Calculated properties

When Hg₃Zn₃S₅Se (P3m1) is calculated with MACE-MPA-0+D3(BJ) (machine-learned potential), the unit cell volume (12 atoms) is 276.8 Å³ and the volume per atom is 23.06 Å³.

We ran r²SCAN on LiCaGaF₆ (P3̄1c) and found that its unit cell volume (18 atoms) is 217.1 Å³.

We ran PET-MAD (a learned potential that was trained on r2SCAN), at its own relaxed structure and not DFT's on cubic InAs (F4̄3m) and found that its unit cell volume (Z = 4) is 227.2 Å³.

We ran GGA-PBE on SnGe₂Se₃ (Cm) and found that its unit cell volume (12 atoms) is 300.8 Å³.

We ran GGA-PBE on Ca₅Hg₃ (I4/mcm) and found that its unit cell volume is 1004 Å³ and its number of atoms in the cell is 32.

When Be(N₃)Cl (P2₁/m) is calculated with r2SCAN+rVV10, the unit cell volume is 142.8 Å³, the number of atoms in the cell is 10 and the volume per atom is 14.28 Å³.

We ran DFT-LDA on Ag (Im-3m) and found that its unit cell volume (2 atoms) is 32.55 Å³.

We ran vdW-DF-cx on LiCrS₂ (P3̄m1) (remark: not the ground state) and found that its unit cell volume is 62.34 Å³ and its number of formula units Z is 1.

We ran PET-OMAD-S (machine-learned potential) on CdI2-type PdTe₂ and found that its unit cell volume is 71.25 Å³ and its number of atoms in the cell is 3.

We ran GGA-PBEsol on Sc₂In₃ (P4/m) and found that its unit cell volume is 219.0 Å³, its number of formula units Z is 2 and its volume per atom is 21.90 Å³.

We ran MACE-MPA-0 (machine-learned potential) on Ti₆V₆Cr₂Cu (Fmmm) and found that its unit cell volume (Z = 4) is 854.0 Å³ and its volume per atom is 14.23 Å³.

We ran vdW-DF-C09 on ordered Sn₀.₆Si₀.₄ (R3̄m) and found that its unit cell volume (hexagonal axes, 30 atoms) is 875.1 Å³.

We ran r2SCAN+D3(BJ) on InB3N4 (Imm2) and found that its unit cell volume is 181.6 Å³ and its number of atoms in the cell is 16.

When MnCoSn2O6 (R3) is calculated with GGA-PBEsol (remark: not the ground state), the unit cell volume (hexagonal axes, 30 atoms) is 346.4 Å³ and the volume per atom is 11.55 Å³.

When KMg4N3 (P4/mmm) is calculated with r²SCAN, the unit cell volume is 123.4 Å³, the number of formula units Z is 1 and the volume per atom is 15.42 Å³.

When Ni₂MnFeO₆ (R3) is calculated with r2SCAN+U, the unit cell volume (hexagonal axes, 30 atoms) is 289.2 Å³.

We ran GGA-PBE on Pb₂SSe (P4̄m2) and found that its unit cell volume is 158.3 Å³, its number of formula units Z is 1 and its volume per atom is 39.59 Å³.

We ran r²SCAN on GdCoC (P4₂/mmc) and found that its unit cell volume is 93.96 Å³ and its number of atoms in the cell is 6.

When PbCd₆HgSe₈ (Pm) is calculated with DFT-LDA, the unit cell volume (16 atoms) is 459.3 Å³ and the volume per atom is 28.70 Å³.

When CaSb₂H₂F₁₄ (P2₁/c) is calculated with r²SCAN, the unit cell volume is 1074 Å³ and the number of atoms in the cell is 76.

We ran PET-OMAD-S (machine-learned potential) on BaIn₃Bi (I4mm) and found that its unit cell volume is 322.9 Å³ and its number of formula units Z is 2.

When ordered Nb₀.₂₅Ta₀.₇₅B (Pmm2) is calculated with r²SCAN, the unit cell volume is 90.35 Å³, the number of atoms in the cell is 8 and the volume per atom is 11.29 Å³.

We ran HSE on BaHBrCl (Pm) and found that its unit cell volume is 218.6 Å³ and its number of formula units Z is 2.

When AgAu2Cu2 (C2/m) is calculated with OFR2, the unit cell volume is 148.8 Å³ and the number of atoms in the cell is 10.